First-principles data

CoAl3 in C2/m
functional: r²SCAN
absorption cross section per unit volume of a small sphere in water from 400 to 700 nm: 8.4 μm²/μm³
absorption cross section per unit volume of a small sphere in water from 700 to 1350 nm: 4.9 μm²/μm³

intermetallic LaHf5 in No. 189
functional: r²SCAN
absorption cross section per unit volume of a small sphere in water from 400 to 700 nm: 12 μm²/μm³
absorption cross section per unit volume of a small sphere in water from 700 to 1350 nm: 3.9 μm²/μm³

intermetallic TaRu2Pt in No. 123
functional: r²SCAN
absorption cross section per unit volume of a small sphere in water from 400 to 700 nm: 6.8 μm²/μm³
absorption cross section per unit volume of a small sphere in water from 700 to 1350 nm: 4.4 μm²/μm³

intermetallic Ag4Zn in No. 71
functional: r²SCAN
absorption cross section per unit volume of a small sphere in water from 400 to 700 nm: 28 μm²/μm³
absorption cross section per unit volume of a small sphere in water from 700 to 1350 nm: 0.77 μm²/μm³

Ba2F2O2Pd in No. 139
functional: r²SCAN
absorption cross section per unit volume of a small sphere in water from 400 to 700 nm: 3.5 μm²/μm³
absorption cross section per unit volume of a small sphere in water from 700 to 1350 nm: 6.6 μm²/μm³

intermetallic MnFe in No. 74
functional: r²SCAN
absorption cross section per unit volume of a small sphere in water from 400 to 700 nm: 14 μm²/μm³
absorption cross section per unit volume of a small sphere in water from 700 to 1350 nm: 3.9 μm²/μm³

TaRhAl2 in P4/mmm
functional: r²SCAN
absorption cross section per unit volume of a small sphere in water from 400 to 700 nm: 15 μm²/μm³
absorption cross section per unit volume of a small sphere in water from 700 to 1350 nm: 4.7 μm²/μm³

intermetallic Mg3Pt in No. 185
functional: r²SCAN
absorption cross section per unit volume of a small sphere in water from 400 to 700 nm: 24 μm²/μm³
absorption cross section per unit volume of a small sphere in water from 700 to 1350 nm: 4.5 μm²/μm³

CoNiPt2 in P4/mmm
functional: r²SCAN
absorption cross section per unit volume of a small sphere in water from 400 to 700 nm: 12 μm²/μm³
absorption cross section per unit volume of a small sphere in water from 700 to 1350 nm: 3.9 μm²/μm³

intermetallic Zn5Ga in No. 65
functional: r²SCAN
absorption cross section per unit volume of a small sphere in water from 400 to 700 nm: 6.0 μm²/μm³
absorption cross section per unit volume of a small sphere in water from 700 to 1350 nm: 0.36 μm²/μm³

La5YP6 (lanthanum yttrium phosphide) in No. 12
functional: r²SCAN+rVV10
absorption cross section per unit volume of a small sphere in water from 400 to 700 nm: 10 μm²/μm³
absorption cross section per unit volume of a small sphere in water from 700 to 1350 nm: 4.7 μm²/μm³

intermetallic TaNiPd in No. 63
functional: r²SCAN
absorption cross section per unit volume of a small sphere in water from 400 to 700 nm: 11 μm²/μm³
absorption cross section per unit volume of a small sphere in water from 700 to 1350 nm: 5.1 μm²/μm³

Ag2Au4Ga in C2/m
functional: r²SCAN
absorption cross section per unit volume of a small sphere in water from 400 to 700 nm: 23 μm²/μm³
absorption cross section per unit volume of a small sphere in water from 700 to 1350 nm: 2.4 μm²/μm³

Sc3CuAu2 in P4/mmm
functional: r²SCAN
absorption cross section per unit volume of a small sphere in water from 400 to 700 nm: 26 μm²/μm³
absorption cross section per unit volume of a small sphere in water from 700 to 1350 nm: 8.9 μm²/μm³

PS2Y4 in No. 12
functional: r²SCAN
absorption cross section per unit volume of a small sphere in water from 400 to 700 nm: 22 μm²/μm³
absorption cross section per unit volume of a small sphere in water from 700 to 1350 nm: 9.9 μm²/μm³

As2AuSb in No. 12
functional: r²SCAN
absorption cross section per unit volume of a small sphere in water from 400 to 700 nm: 12 μm²/μm³
absorption cross section per unit volume of a small sphere in water from 700 to 1350 nm: 4.5 μm²/μm³

SrSb2 (strontium antimonide) in No. 11
functional: r²SCAN+rVV10
absorption cross section per unit volume of a small sphere in water from 400 to 700 nm: 12 μm²/μm³
absorption cross section per unit volume of a small sphere in water from 700 to 1350 nm: 3.2 μm²/μm³

La2MgNi2 in P4/mbm
functional: r²SCAN
absorption cross section per unit volume of a small sphere in water from 400 to 700 nm: 18 μm²/μm³
absorption cross section per unit volume of a small sphere in water from 700 to 1350 nm: 4.5 μm²/μm³

La4Zn3Sb8 in I-42m
functional: r²SCAN+rVV10
absorption cross section per unit volume of a small sphere in water from 400 to 700 nm: 10 μm²/μm³
absorption cross section per unit volume of a small sphere in water from 700 to 1350 nm: 6.9 μm²/μm³

intermetallic Ca2NiGa3 in No. 194
functional: r²SCAN
absorption cross section per unit volume of a small sphere in water from 400 to 700 nm: 15 μm²/μm³
absorption cross section per unit volume of a small sphere in water from 700 to 1350 nm: 5.2 μm²/μm³

TaMo in P4/nmm
functional: r²SCAN
absorption cross section per unit volume of a small sphere in water from 400 to 700 nm: 11 μm²/μm³
absorption cross section per unit volume of a small sphere in water from 700 to 1350 nm: 4.5 μm²/μm³

intermetallic ScFeRhIr in No. 216
functional: r²SCAN
absorption cross section per unit volume of a small sphere in water from 400 to 700 nm: 13 μm²/μm³
absorption cross section per unit volume of a small sphere in water from 700 to 1350 nm: 4.1 μm²/μm³

ordered Hf0.5Zr1.5Ir in No. 26
functional: r²SCAN
absorption cross section per unit volume of a small sphere in water from 400 to 700 nm: 13 μm²/μm³
absorption cross section per unit volume of a small sphere in water from 700 to 1350 nm: 4.9 μm²/μm³

B2CFe2Y in No. 139
functional: r²SCAN
absorption cross section per unit volume of a small sphere in water from 400 to 700 nm: 16 μm²/μm³
absorption cross section per unit volume of a small sphere in water from 700 to 1350 nm: 6.9 μm²/μm³